First-principles data

At the r2SCAN level, Mn4KAsSe3 (Pmc21, no. 26) shows a total magnetic moment per formula unit of 0.00 μB.

At the r2SCAN level, hexagonal WC shows a total magnetic moment per formula unit of 0.00 μB.

At the r2SCAN level, Ga3Zr5 (P63/mcm, no. 193) shows a total magnetic moment per formula unit of 1.19 μB.

At the r2SCAN level, Cu2MnAl-type GaFeTi2 shows a total magnetic moment per formula unit of 0.8 μB.

According to r2SCAN, YNbO3 (P1) has a total magnetic moment per formula unit of 0.00 μB.

At the r²SCAN+rVV10 level, In2Cs3B4N4 (P3m1, no. 156) shows a total magnetic moment per formula unit of 0.09 μB.

At the r2SCAN level, Zn4Sr3 (Immm, no. 71) shows a total magnetic moment per formula unit of 0.00 μB.

According to MVS, AmI2 (P21/c, no. 14) has a total magnetic moment per formula unit of 7.00 μB.

According to r2SCAN, AlPtSi (F-43m, no. 216) has a total magnetic moment per formula unit of 0.00 μB.

At the r2SCAN level, melilite-type V2ZnNa2O7 shows a total magnetic moment per formula unit of 0.00 μB.

At the r2SCAN level, ZnPt3Si5 (C2/c, no. 15) shows a total magnetic moment per formula unit of 0.00 μB.

At the LDA level, Au6MnHf (C2/m, no. 12) shows a total magnetic moment per formula unit of 4.28 μB.

At the LDA level, TaNbCo10 (C2/m) (remark: another spin order may be lower) shows a total magnetic moment per formula unit of 8.90 μB.

At the r²SCAN+rVV10 level, CuCsF4 (Cmc21, no. 36) shows a total magnetic moment per formula unit of 0.00 μB.

At the r2SCAN level, Mo2VLiO8 (C2/c, no. 15) (remark: another spin order may be lower) shows a total magnetic moment per formula unit of 2.00 μB.

At the PBE level, RhZnF7 (Imma, no. 74) shows a total magnetic moment per formula unit of 0.00 μB.

At the r²SCAN+rVV10 level, WGa3N5 (Pc, no. 7) shows a total magnetic moment per formula unit of 0.00 μB.

According to r2SCAN, Mg2GeSiO6 (R3, no. 146) has a total magnetic moment per formula unit of 0.00 μB.

According to r2SCAN, AuScO2 (P63/mmc) has a total magnetic moment per formula unit of 0.00 μB.

At the PBE+U level, EuIr4In2Si4 (I-42m) shows a total magnetic moment per formula unit of 0.00 μB.

According to r2SCAN, SnY2BaSe6 (P21/m, no. 11) has a total magnetic moment per formula unit of 0.00 μB.

According to r2SCAN, YLiCs2Sb2 (P42/nmc, no. 137) has a total magnetic moment per formula unit of 0.00 μB.

According to PBEsol, NiPt2Co3Mn2 (I-4m2, no. 119) (remark: another spin order may be lower) has a total magnetic moment per formula unit of 8.32 μB.

At the TPSS level, AlIrCa2O6 (C2/m, no. 12) shows a total magnetic moment per formula unit of 0.00 μB.